PET-OMat-S+D3(BJ) (machine-learned potential) run on Ga8Se5S3 (P3m1) finished: unit-cell volume = 374.3 Å³, number of formula units Z = 1
DFT (r2SCAN) run on Mg3SbAs (R-3) finished: unit-cell volume (hexagonal axes) = 752.4 Å³, number of formula units Z = 6
RPBE run on olivine LiMgPO4 finished: unit-cell volume = 301.6 Å³, number of atoms in the cell = 28
r²SCAN+rVV10 run on MgSnSe (Cmcm) finished: unit-cell volume = 3652 Å³, number of formula units Z = 52
DFT (r2SCAN) run on YFe3 (R-3m) finished: unit-cell volume (hexagonal axes) = 567.7 Å³, number of formula units Z = 9
MACE-MPA-0 (machine-learned potential) run on TiW2 (Fd-3m) finished: unit-cell volume = 418.8 Å³, number of formula units Z = 8
SCAN+rVV10 run on MgGeS2 (P4/mmm) finished: unit-cell volume = 73.76 Å³, number of formula units Z = 1
HSE03 run on MnBeGeSiAs4 (I-4) finished: unit-cell volume (16 atoms) = 343.1 Å³
DFT-PBEsol run on ZrTaC2 (P-3m1) finished: unit-cell volume = 141.5 Å³, number of atoms in the cell = 12
hybrid DFT (HSE06) run on Ni2Ga2Pb (P-3m1) finished: unit-cell volume (5 atoms) = 80.58 Å³
DFT-PBEsol run on LaScIr (P4/nmm) finished: unit-cell volume = 138.2 Å³, number of formula units Z = 2, volume per atom = 23.03 Å³
DFT-PBEsol run on BaLaPd6Au4 (Immm) finished: unit-cell volume (Z = 2) = 464.4 Å³
DFT (r2SCAN) run on Sc2Ni3Rh3B4 (Cmmm) finished: unit-cell volume = 276.9 Å³, number of atoms in the cell = 24
PET-MAD-S 1.6 (machine-learned potential) run on Au8Ba2Bi3Sb (Pm) (remark: doubtful: it relaxed to a cell whose proportions differ from the given one's by over 8%) finished: unit-cell volume = 364.1 Å³, number of atoms in the cell = 14, volume per atom = 26.01 Å³
DFT (r2SCAN) run on Sc4PS4 (I4/m) finished: unit-cell volume = 357.5 Å³, number of atoms in the cell = 18, volume per atom = 19.86 Å³
SCAN+rVV10 run on ZnHg3S4 (P-43m) finished: unit-cell volume = 190.1 Å³, number of formula units Z = 1